DFT results

Q: What does r2SCAN+U give for the (110) surface of ZnVO3 [Cmcm] (ending in Zn over 3 O)?
A: The moment within spheres of topmost atoms (V) is 0.76 μB.

Q: What does DFT-PBEsol give for Sr$_{2}$La$_{2}$NaLiS$_{2}$Se$_{4}$ [Amm2]?
A: The mean electronic relative permittivity is 6.279 and the long-wavelength refractive index (mean over directions) is 2.506.

Q: What does DFT (r2SCAN) give for La$_{3}$Co [Pnma]?
A: The plasma frequency is 2.00 eV, the rms Fermi velocity is 2.21 ×10⁵ m/s, the resistivity times mean free path is 28.7 ×10⁻¹⁶ Ω m², the lowest plasma frequency is 1.62 eV, the highest plasma frequency is 2.17 eV and the resistivity times mean free path along best axis is 25.1 ×10⁻¹⁶ Ω m².

Q: What does HSE06 with spin–orbit coupling give for Sr$_{2}$WN$_{3}$ [P$\bar{1}$]?
A: The undoped Seebeck coefficient (900 K) is -866 μV/K.